CsScGe$_{2}$Br$_{8}$ in P-3 | HSE06 hybrid DFT | theoretical direct band gap: 3.59 eV | theoretical band gap including spin-orbit coupling: 3.42 eV
BaIn$_{2}$O$_{4}$ in Fd-3m | r2SCAN meta-GGA | electron density-of-states effective mass: 0.32 m_e | CB effective density of states at room temperature: 4.5e+18 cm^-3 | energy of the next conduction band above the lowest one: 3.82 eV | hole effective mass: 11 m_e | density of states effective mass of holes: 32 m_e | 300 K effective density of valence-band states N$_{V}$: 4.5e+21 cm^-3
CsMnZrSe$_{3}$ in Cmcm | r²SCAN+rVV10 | size of the Mn NMR quadrupolar coupling C$_{Q}$: 25.8 MHz | frequency of the uppermost Mn NQR line: 7.72 MHz | electric field gradient V$_{zz}$ at Zr: 1.70 ×10²¹ V/m² | asymmetry parameter of the electric field gradient at Zr: 0.17 | size of the Zr NMR quadrupolar coupling C$_{Q}$: 7.24 MHz | frequency of the uppermost Zr NQR line: 2.16 MHz
RhPdO2 in R-3m | rev-vdW-DF2 | electronic density of states near the Fermi level (within about 0.2 eV): 0.173 states/eV per atom | average Fermi velocity: 5.115 10⁵ m/s
MgMnSnO$_{4}$ in Imma | r²SCAN+U | single-crystal elastic constant C44: 84.1 GPa | single-crystal elastic constant C55: 69.1 GPa | single-crystal elastic constant C66: 43.0 GPa
dhcp aluminum in P6$_{3}$/mmc, (0001) in-plane biaxial strain of +2.25% | PET-MAD-S 1.6 (machine-learned potential) (remark: without LO-TO splitting) | highest optical phonon frequency at Γ: 346 cm^-1
LaNi$_{4}$Al$_{6}$ in P-6m2 | r2SCAN meta-GGA | Drude plasma energy ħΩ_p: 4.34 eV | rms Fermi velocity ⟨v_F²⟩^(1/2): 4.63 ×10⁵ m/s | bulk resistivity × electron mean free path: 13.5 ×10⁻¹⁶ Ω m² | lowest Drude plasma frequency: 3.51 eV | highest plasma frequency ω$_{p}$ in any direction: 5.65 eV | resistivity–mean free path product along the best axis: 8.08 ×10⁻¹⁶ Ω m²
Fe$_{2}$Ga$_{9}$ in P2$_{1}$/c | r2SCAN meta-GGA | mean Bader basin volume V$_{Bader}$ of Fe: 13.1 Å3 | mean Bader basin volume V$_{Bader}$ of Ga: 16.3 Å3
Nb$_{2}$AlMo in P4/mmm | DFT-LDA | electronic density of states near the Fermi level (within about 0.2 eV): 0.780 states/eV per atom | average Fermi velocity: 3.407 10⁵ m/s
P3121 AlPO4(10-10) on Fd-3m C(110), fit 2 | r²SCAN+rVV10 | shortest interatomic distance across the interface: 1.46 Å
BaPuO2(TeO3)2 in C2/m | r²SCAN+rVV10 | NN Pu–O separation: 1.79 Å | NN Te–O separation: 1.84 Å | NN Ba–O separation: 2.60 Å
RbTi$_{2}$Br$_{6}$ in C2/m | r²SCAN+U+rVV10 | electron band mass: 4.20 m_e
Cu$_{2}$GaAlSe$_{4}$ in I-42m | r2SCAN meta-GGA | pressure derivative of the band gap: 61.5 meV/GPa | theoretical ∂E$_{g}$/∂(ln V): -4.41 eV | theoretical direct-gap volume deformation potential a$_{V}$: -4.41 eV | hydrostatic bulk modulus: 71.7 GPa
Mg$_{4}$Mn$_{3}$Ga$_{3}$ in Im-3 | r2SCAN meta-GGA | E$_{f}$: -0.08 eV per atom
K$_{3}$LiMn$_{2}$Cl$_{9}$ in P-3m1 | r²SCAN+U | occupation n_3p per K atom: 6.0 | E$_{F}$-referenced center of mass of the occupied K 3p partial DOS: -12.52 eV | occupation n_3d per Mn atom: 5.1 | E$_{F}$-referenced center of mass of the occupied Mn 3d partial DOS: -3.72 eV | occupation n_3p per Cl atom: 5.7 | E$_{F}$-referenced center of mass of the occupied Cl 3p partial DOS: -2.36 eV
MgGa$_{12}$ in Im-3 | r2SCAN meta-GGA | occupation n_4s per Ga atom: 1.2 | E$_{F}$-referenced center of mass of the occupied Ga 4s partial DOS: -5.50 eV | occupation n_4p per Ga atom: 1.9 | E$_{F}$-referenced center of mass of the occupied Ga 4p partial DOS: -4.13 eV
Mg$_{2}$SnSiAs$_{4}$ in I-4, (110) surface plane, As-terminated, with MgSn beneath, from the bulk band edges | r²SCAN+rVV10 | CBM depth below vacuum: 3.78 eV
ZnO(10-10)–Nb$_{3}$Pt interface | r2SCAN meta-GGA | interfacial energy γ: 0.87 J/m²
Eu$_{2}$LuS$_{3}$ in P-3m1 | r2SCAN meta-GGA | product of resistivity and electron mean free path along the least favourable axis: 57.9 ×10⁻¹⁶ Ω m²
Ru$_{3}$RhAl$_{4}$ in P4/mmm | r2SCAN meta-GGA | imaginary part of the dielectric constant due to interband transitions at 3 eV: 10 | imaginary part of the dielectric constant due to interband transitions at 5 eV: 5.7
C16H13N3O4 in P-1 | r²SCAN+rVV10 | occupation n_2p per C atom: 2.6 | normalized first moment of the occupied C 2p projected density of states about the VBM: -5.31 eV | occupation n_1s per H atom: 0.6 | normalized first moment of the occupied H 1s projected density of states about the VBM: -5.90 eV | occupation n_2p per O atom: 4.3 | normalized first moment of the occupied O 2p projected density of states about the VBM: -4.35 eV
Tl$_{2}$ScGaCl$_{6}$ in R-3 | r²SCAN+rVV10 | average volume per atom: 27.8 Å³ per atom
In$_{2}$O$_{3}$(100) (Ia-3)/MgSiN$_{2}$(010) (Pna2$_{1}$) interface | r²SCAN+rVV10 | shortest interatomic distance across the interface: 1.67 Å
Nb$_{2}$Ru$_{5}$SiB$_{2}$ in P4/mbm | r2SCAN meta-GGA | electric field gradient V$_{zz}$ at Nb: 6.45 ×10²¹ V/m² | asymmetry parameter of the electric field gradient at Nb: 0.35 | size of the Nb NMR quadrupolar coupling C$_{Q}$: 49.9 MHz | frequency of the uppermost Nb NQR line: 8.24 MHz | electric field gradient V$_{zz}$ at Si: 2.49 ×10²¹ V/m² | asymmetry parameter of the electric field gradient at Si: 0.00
Sr2LaAgSe4 in P2/m | r²SCAN+rVV10 | bulk elastic modulus: 53 GPa
Ga$_{11}$O$_{15}$N in P1 | HSE06 hybrid DFT | theoretical band gap including spin-orbit coupling: 3.49 eV | ρ: 6.07 g/cc | signed distance to the hull of all other phases (positive above): 46 meV/atom
Nb$_{7}$As$_{2}$S$_{14}$ in P2$_{1}$, (010) surface plane | r2SCAN meta-GGA (remark: on the second side of (010), nearest to As and S) | r²SCAN co-adsorption energy of adjacent NH$_{3}$ fragments: 0.74 eV
YTi2Rh4Al in R-3m | r2SCAN meta-GGA | Drude plasma energy ħΩ_p: 3.69 eV | rms Fermi velocity ⟨v_F²⟩^(1/2): 2.78 ×10⁵ m/s | bulk resistivity × electron mean free path: 11.0 ×10⁻¹⁶ Ω m² | lowest Drude plasma frequency: 3.10 eV | highest plasma frequency ω$_{p}$ in any direction: 3.96 eV | resistivity–mean free path product along the best axis: 9.80 ×10⁻¹⁶ Ω m²
TiIrGe in Pnma | r²SCAN with the coupling to phonons | Sommerfeld constant γ from r2SCAN: 11.21 mJ/(mol K²)
ScRh$_{2}$Pt in P4/mmm | r2SCAN meta-GGA | bare conduction-electron plasma energy E$_{p}$: 6.09 eV | unscreened plasma energy (minimum over polarisation directions): 5.97 eV | lowest plasmon frequency: 9.66 eV | plasmonic FOM (−Re ε/Im ε) at 633 nm: 0.74 | solar absorptance at zero transmittance: 34 % | T$_{lum}$ (film thickness 10 nm): 27 %
InAl$_{3}$Sb$_{4}$ in R3m, same cell size and shape as GaAl$_{3}$Sb$_{4}$ | DFT (PBEsol) | lowest zone-center optical phonon frequency (negative if imaginary): 28.56 cm^-1
YTaO$_{4}$(010) with a Ta(110) overlayer | r²SCAN+rVV10 (remark: this method failed a lab check: a work of adhesion's change between two substrates) | work of interfacial separation per unit area: 1.72 J/m² | effective work of adhesion min(W$_{sep}$, 2γ_metal): 1.72 J/m² | Young's contact angle: 113 degrees